{"formula": "trigonal yttrium magnesium gallium germanide YMgGaGe₂", "sg": "P3m1, No. 156", "xc": "DFT-r2SCAN", "ħω_p (intraband, unscreened) [eV]": 1.77, "lowest of the three principal unscreened plasma energies [eV]": 1.65, "lowest plasmon excitation energy [eV]": 14.75, "solar absorptance αs (opaque) [%]": 50, "visible light transmittance of a 10 nm film [%]": 23, "width of the hyperbolic region [eV]": 0.00}
{"formula": "monoclinic Ba₂N₂Se", "sg": "C2/c, No. 15", "xc": "r2SCAN+rVV10", "barium electric field gradient (Vzz) [×10²¹ V/m²]": -8.94, "(Vxx − Vyy)/Vzz at the Ba site": 0.37, "absolute value of the nuclear quadrupole coupling constant of barium [MHz]": 51.0, "highest pure quadrupole resonance frequency of barium [MHz]": 26.1, "nitrogen electric field gradient (Vzz) [×10²¹ V/m²]": -1.49, "(Vxx − Vyy)/Vzz at the N site": 0.30}